First-principles data

Within r2SCAN, LaPtAuGa2 (space group P4/nmm) is found to have a nearest neighbours (Pt–Ga) of 2.53 Å, a nearest neighbours (Au–Ga) of 2.55 Å and a nearest neighbours (La–Au) of 3.35 Å.

BiCo₃O₈ (space group C2/m) was studied in r2SCAN+U, where its nearest neighbours (Co–O) equals 1.86 Å and its nearest neighbours (Bi–O) equals 2.15 Å.

Sr₂PdZn₆ (space group P-3m1) was studied in r2SCAN, where its nearest neighbours (Zn–Zn) equals 2.61 Å, its nearest neighbours (Pd–Zn) equals 2.68 Å and its nearest neighbours (Sr–Zn) equals 3.14 Å.

Li₂CuAs (space group P6₃/mmc) was studied in r2SCAN, where its nearest neighbours (Cu–As) equals 2.40 Å and its nearest neighbours (Li–Li) equals 2.60 Å.

Within r2SCAN, CuMoC₂O₄NH₅ (space group P-1) is found to have a nearest neighbours (N–H) of 1.03 Å, a nearest neighbours (H–C) of 1.09 Å, a nearest neighbours (Mo–O) of 1.73 Å and a nearest neighbours (Cu–O) of 1.93 Å.

Within r2SCAN, Pd₂Pt₄Sb (space group P1) is found to have a nearest neighbours (Pd–Sb) of 2.71 Å, a nearest neighbours (Pt–Sb) of 2.73 Å, a nearest neighbours (Pt–Pt) of 2.74 Å, a nearest neighbours (Pd–Pt) of 2.76 Å and a nearest neighbours (Pd–Pd) of 2.77 Å.

Pd₆Ag₅Au (space group C2/m) was studied in r2SCAN, where its nearest neighbours (Pd–Ag) equals 2.82 Å, its nearest neighbours (Pd–Pd) equals 2.82 Å, its nearest neighbours (Ag–Ag) equals 2.83 Å and its nearest neighbours (Pd–Au) equals 2.83 Å.

Sr₂Pd₃AgGa₄ (space group P-4m2) was studied in r2SCAN, where its nearest neighbours (Pd–Ga) equals 2.52 Å, its nearest neighbours (Ag–Ga) equals 2.58 Å and its nearest neighbours (Sr–Pd) equals 3.38 Å.

AgGaP₂S₆ (space group Pbca) was studied in r2SCAN+rVV10, where its nearest neighbours (P–S) equals 1.97 Å, its nearest neighbours (Ga–S) equals 2.27 Å and its nearest neighbours (Ag–S) equals 2.49 Å.

Sr2BiGaO5 (space group Cmc21) was studied in r2SCAN, where its nearest neighbours (Ga–O) equals 1.83 Å, its nearest neighbours (Bi–O) equals 2.18 Å and its nearest neighbours (Sr–O) equals 2.44 Å.

Ti11Sb5 (space group I422) was studied in r2SCAN, where its nearest neighbours (Ti–Sb) equals 2.67 Å and its nearest neighbours (Ti–Ti) equals 2.67 Å.

TaNbC2 (space group R-3m) was studied in r2SCAN, where its nearest neighbours (Ta–C) equals 2.22 Å and its nearest neighbours (Nb–C) equals 2.25 Å.

RuO(SO₄) (space group C2/c) was studied in r2SCAN, where its nearest neighbours (S–O) equals 1.48 Å and its nearest neighbours (Ru–O) equals 1.83 Å.

TaVCr (space group Imma) was studied in r2SCAN, where its nearest neighbours (Cr–Cr) equals 2.45 Å, its nearest neighbours (V–Cr) equals 2.47 Å and its nearest neighbours (Ta–Cr) equals 2.88 Å.

YAg₂SnS₄ (space group P2/m) was studied in r2SCAN, where its nearest neighbours (Sn–S) equals 2.72 Å, its nearest neighbours (Y–S) equals 2.74 Å and its nearest neighbours (Ag–S) equals 2.76 Å.

Within r2SCAN+rVV10, FrEuCl3 (space group P4/mbm) is found to have a nearest neighbours (Eu–Cl) of 2.81 Å and a nearest neighbours (Fr–Cl) of 3.64 Å.

C36H30N4 (space group P-1) was studied in r2SCAN+rVV10, where its nearest neighbours (C–H) equals 1.08 Å, its nearest neighbours (C–N) equals 1.16 Å and its nearest neighbours (C–C) equals 1.36 Å.

Within r2SCAN, CaYMgIn (space group F-43m) is found to have a nearest neighbours (Ca–In) of 3.30 Å, a nearest neighbours (Ca–Mg) of 3.30 Å and a nearest neighbours (Y–Mg) of 3.30 Å.

LaMnInSe₃ (space group P2₁/m) was studied in r2SCAN+rVV10, where its nearest neighbours (Mn–Se) equals 2.49 Å, its nearest neighbours (La–Se) equals 3.01 Å and its nearest neighbours (In–Se) equals 3.05 Å.

Within r2SCAN, TlIO₂F₂ (space group Pca2₁) is found to have a nearest neighbours (I–O) of 1.79 Å, a nearest neighbours (I–F) of 2.01 Å and a nearest neighbours (Tl–F) of 2.77 Å.

Within r2SCAN+rVV10, Ba₂As₂Se₅ (space group Cc) is found to have a nearest neighbours (As–Se) of 2.33 Å and a nearest neighbours (Ba–Se) of 3.31 Å.

Within r2SCAN+rVV10, Au₂ReCl₈ (space group P-1) is found to have a nearest neighbours (Re–Cl) of 2.28 Å and a nearest neighbours (Au–Cl) of 2.33 Å.

Mg₁₄ZnSn (space group Amm2) was studied in r2SCAN, where its nearest neighbours (Mg–Zn) equals 3.06 Å, its nearest neighbours (Mg–Sn) equals 3.08 Å and its nearest neighbours (Mg–Mg) equals 3.09 Å.

La₆P₂NS₃ (space group C2/m) was studied in r2SCAN+rVV10, where its nearest neighbours (La–N) equals 2.68 Å, its nearest neighbours (La–P) equals 2.90 Å and its nearest neighbours (La–S) equals 2.92 Å.

Within r2SCAN, Mg₇Al (space group I4/mmm) is found to have a nearest neighbours (Mg–Al) of 3.07 Å and a nearest neighbours (Mg–Mg) of 3.07 Å.

Na2SrZrF8 (space group I-4) was studied in r2SCAN, where its nearest neighbours (Zr–F) equals 2.11 Å, its nearest neighbours (Na–F) equals 2.18 Å and its nearest neighbours (Sr–F) equals 2.44 Å.

Within r2SCAN, MgAgGa₄ (space group F-43m) is found to have a nearest neighbours (Ga–Ga) of 2.69 Å, a nearest neighbours (Ag–Ga) of 3.16 Å and a nearest neighbours (Mg–Ga) of 3.16 Å.

YAgSn₂S₄ (space group P2/m) was studied in r2SCAN, where its nearest neighbours (Y–S) equals 2.76 Å, its nearest neighbours (Ag–S) equals 2.82 Å and its nearest neighbours (Sn–S) equals 2.86 Å.

K₂NaGaO₃ (space group Cmme) was studied in r2SCAN, where its nearest neighbours (Ga–O) equals 1.83 Å, its nearest neighbours (Na–O) equals 2.30 Å and its nearest neighbours (K–O) equals 2.75 Å.

Within r2SCAN+rVV10, Fr₂SbCl₅ (space group I4mm) is found to have a nearest neighbours (Sb–Cl) of 2.38 Å and a nearest neighbours (Fr–Cl) of 3.62 Å.

Within r2SCAN, Na3CeF7 (space group Cm) is found to have a nearest neighbours (Ce–F) of 2.18 Å and a nearest neighbours (Na–F) of 2.27 Å.

C₅H₁₁Cl₃GaN (space group P-1) was studied in r2SCAN+rVV10, where its nearest neighbours (N–H) equals 1.03 Å, its nearest neighbours (H–C) equals 1.09 Å, its nearest neighbours (N–Ga) equals 1.98 Å and its nearest neighbours (Ga–Cl) equals 2.16 Å.